| Formula | Symmetry | System | Functional | Remark | Result |
|---|---|---|---|---|---|
| tetragonal NbV2Mo3 | P4/mmm, no. 123 | - | DFT-r2SCAN | - | ε″ (interband, 3 eV) 22; ε″ (interband, 5 eV) 15 |
| tetragonal CaLa2SnN | P4/mmm, no. 123 | (001) surface | DFT-r2SCAN | - | E_surf 0.84 J/m2 |
| monoclinic Sn(SO4)2·2H2O | P21/c, no. 14 | - | r²SCAN+rVV10 | - | E_hull 0.0 meV per atom; cohesive energy of the solid 4.18 eV atom⁻¹; crystal density 3.23 g/cm^3; formation energy with SOC -1.389 eV atom⁻¹ |
| hafnon (hafnium(IV) silicate) | - | F_i center | r²SCAN with HSE06 band edges | further charges may be stable | E_ZPL (electron capture, initial charge 0) 4.89 eV; relaxation energy for electron capture in charge state 0 1.96 eV; mean energy of the phonons coupled to electron capture by a center of charge 0 74 meV; lower bound on the HR factor for electron capture at charge 0 26.4; classical electron capture barrier ΔEb (initial charge 0) 1.09 eV; Eem (radiative e⁻ capture, initial charge 0) 2.93 eV |
| tetragonal Fe7Pt2Ni5 | P4/mmm, no. 123 | - | PET-OMat-S (machine-learned potential) | - | second-order elastic constant C44 117.3 GPa; VRH Poisson's ratio 0.260; polycrystalline longitudinal sound velocity 5.163 km s⁻¹; S-wave velocity of the polycrystalline material 2.942 km s⁻¹; Debye temperature from elastic constants 424.2 K |
| monoclinic Ga2ZrCl6 | P21/c, no. 14 | - | DFT-HSE06 | - | computed VBM–CBM gap 3.43 eV |
| orthorhombic Mg8B5N10I | Imma, no. 74 | I_N center, crystallographic position 16j, x/a = 0.14, y/b = 0.12, z/c = 0.1 | r²SCAN with HSE06 band edges | further charges may be stable | (+2/0) thermodynamic transition level above the valence band edge 1.09 eV; (+2/0) thermodynamic transition level below the conduction band edge 2.84 eV |
| KTaO3/LaGa0.75Al0.25O3 heterostructure on a (001) SrTiO3 substrate | - | - | a dielectric-dependent hybrid + SOC | this method failed a lab check: barrier for electrons | conduction band lineup (second layer measured from the first layer) 2.321 eV |
| orthorhombic SnPtO4 | Cmmm, no. 65 | -0.75% (100) biaxial strain | SevenNet-l3i5 (machine-learned potential) | - | strain energy 2.166 meV per atom; mean in-plane stress σ∥ (positive = tensile) -3.927 GPa |
| trigonal Zr2SnS3Se3 | P3m1, no. 156 | - | rev-vdW-DF2 | - | enthalpy of formation -1.14 eV atom⁻¹ |
| gamma-trigermanium tetranitride | - | S_N center, in equilibrium with the competing phases the host would decompose into | r²SCAN with HSE06 band edges | further charges may be stable | defect formation energy at the valence band maximum (q = 0) 4.05 eV; defect formation energy at the valence band maximum (q = -1) 6.96 eV |
| rhombohedral Co2NiSn2 | R3m, no. 160 | - | PBEsol+DMFT | - | maximum long-time d-shell magnetic moment in the paramagnetic phase 0.389 μ_B; largest instantaneous d-shell magnetic moment 1.434 μ_B; mass enhancement m*/m 1.622 |